r2SCAN run on Ti4Nb4Mo (#139) finished: magnitude of the Nb quadrupole coupling constant = 26.9 MHz, frequency of the uppermost Nb NQR line = 4.48 MHz, electric field gradient (EFG) V_zz at molybdenum nuclei = -1.74 ×10²¹ V/m², quadrupole asymmetry parameter for molybdenum = 0.00, magnitude of the Mo quadrupole coupling constant = 0.926 MHz, frequency of the uppermost Mo NQR line = 0.278 MHz
r2SCAN+rVV10 run on Hf2TaSe6 (#12) finished: magnitude of the Ta quadrupole coupling constant = 1087 MHz, frequency of the uppermost Ta NQR line = 225 MHz
r2SCAN run on TiPd2Ag (#123) finished: magnitude of the Pd quadrupole coupling constant = 80.5 MHz, frequency of the uppermost Pd NQR line = 24.1 MHz, electric field gradient (EFG) V_zz at silver nuclei = 6.86 ×10²¹ V/m², quadrupole asymmetry parameter for silver = 0.00
r2SCAN run on K2MnCr2S6 (#12) finished: magnitude of the Mn quadrupole coupling constant = 7.60 MHz, frequency of the uppermost Mn NQR line = 2.22 MHz, electric field gradient (EFG) V_zz at chromium nuclei = 0.95 ×10²¹ V/m², quadrupole asymmetry parameter for chromium = 0.18, magnitude of the Cr quadrupole coupling constant = 3.45 MHz, frequency of the uppermost Cr NQR line = 1.73 MHz
r2SCAN+U run on BaCo2(AsO4)2 (#148) finished: magnitude of the Co quadrupole coupling constant = 106 MHz, frequency of the uppermost Co NQR line = 22.8 MHz, electric field gradient (EFG) V_zz at arsenic nuclei = -6.73 ×10²¹ V/m², quadrupole asymmetry parameter for arsenic = 0.00, magnitude of the As quadrupole coupling constant = 50.6 MHz, frequency of the uppermost As NQR line = 25.3 MHz
r2SCAN+U run on BaLa4Cr4TiO15 (#65) finished: magnitude of the Ti quadrupole coupling constant = 8.93 MHz, frequency of the uppermost Ti NQR line = 1.82 MHz
r2SCAN run on SrIr4Ga2Ge4 (#121) finished: magnitude of the Ga quadrupole coupling constant = 48.8 MHz, frequency of the uppermost Ga NQR line = 26.3 MHz, electric field gradient (EFG) V_zz at germanium nuclei = -18.7 ×10²¹ V/m², quadrupole asymmetry parameter for germanium = 0.16, magnitude of the Ge quadrupole coupling constant = 88.8 MHz, frequency of the uppermost Ge NQR line = 14.8 MHz
r2SCAN+U run on Sr2CoSnO6 (#123) finished: magnitude of the Co quadrupole coupling constant = 127 MHz, frequency of the uppermost Co NQR line = 27.2 MHz, electric field gradient (EFG) V_zz at tin nuclei = 8.66 ×10²¹ V/m², quadrupole asymmetry parameter for tin = 0.04
r2SCAN run on CrFe14Ga (#65) finished: magnitude of the Ga quadrupole coupling constant = 7.11 MHz, frequency of the uppermost Ga NQR line = 3.99 MHz
r2SCAN+U run on Mg2Ni(SeO3)2Cl2 (#12) finished: magnitude of the Ni quadrupole coupling constant = 48.3 MHz, frequency of the uppermost Ni NQR line = 24.4 MHz, electric field gradient (EFG) V_zz at selenium nuclei = -35.7 ×10²¹ V/m², quadrupole asymmetry parameter for selenium = 0.11, electric field gradient (EFG) V_zz at chlorine nuclei = 5.51 ×10²¹ V/m², quadrupole asymmetry parameter for chlorine = 0.89
r2SCAN run on SrNi2As2 (I4/mmm) finished: magnitude of the Ni quadrupole coupling constant = 4.99 MHz, frequency of the uppermost Ni NQR line = 2.50 MHz, electric field gradient (EFG) V_zz at arsenic nuclei = 8.20 ×10²¹ V/m², quadrupole asymmetry parameter for arsenic = 0.00, magnitude of the As quadrupole coupling constant = 61.7 MHz, frequency of the uppermost As NQR line = 30.8 MHz
r2SCAN run on Bi3TiTaO9 (#4) finished: magnitude of the Ta quadrupole coupling constant = 700 MHz, frequency of the uppermost Ta NQR line = 149 MHz